| crystal | space group | theory | result |
|---|---|---|---|
| La3In5O12 | Ia-3d | r²SCAN | n(La 5d) per atom summed over filled states 1.1; band center ε_5d − E_VBM of occupied La states -2.05 eV; n(La 4f) per atom summed over filled states 0.2; band center ε_4f − E_VBM of occupied La states -1.11 eV; n(In 5s) per atom summed over filled states 0.6; band center ε_5s − E_VBM of occupied In states -4.21 eV |
| C8H7PO2 | P21 | DFT-LDA | calculated Eg 2.3 eV |
| Cs3RbCo2Cl8 | P-3m1 | r²SCAN+U+rVV10 | n(Cl 3p) per atom summed over filled states 5.7; band center ε_3p − E_VBM of occupied Cl states -1.60 eV |
| Y4P3S | I4/mmm, no. 139 | r²SCAN | small-sphere absorption in water over the 400–700 nm range 10 μm²/μm³; small-sphere absorption in water over the 700–1350 nm range 15 μm²/μm³ |